| compound | symmetry | functional | result |
|---|---|---|---|
| Sc4CuAg2Al | R-3m, no. 166 | r2SCAN meta-GGA | distance to the convex hull 20 meV atom⁻¹; E_coh per atom 3.98 eV per atom; DOS at the Fermi level 0.71 per eV per atom; bare Sommerfeld coefficient 13.36 mJ/(mol K²); density ρ 5.27 g/cm^3 |
| La4SbTeSe2 | Imma, no. 74 | r²SCAN+rVV10 | distance to the convex hull 16 meV atom⁻¹; E_coh per atom 5.44 eV per atom; DOS at the Fermi level 0.50 per eV per atom; bare Sommerfeld coefficient 9.44 mJ/(mol K²); density ρ 6.43 g/cm^3; DFT+SOC formation energy -1.982 eV per atom |
| Ce2Rh2Ga | C2/c, no. 15 | r2SCAN meta-GGA | distance to the convex hull 23 meV atom⁻¹; E_coh per atom 5.16 eV per atom; DOS at the Fermi level 1.19 per eV per atom; bare Sommerfeld coefficient 14.05 mJ/(mol K²); density ρ 8.83 g/cm^3 |
| Ba2ZnInN | P21/m, no. 11 | r²SCAN+rVV10 | distance to the convex hull 87 meV atom⁻¹; E_coh per atom 3.23 eV per atom; DOS at the Fermi level 0.48 per eV per atom; bare Sommerfeld coefficient 5.60 mJ/(mol K²); density ρ 5.37 g/cm^3 |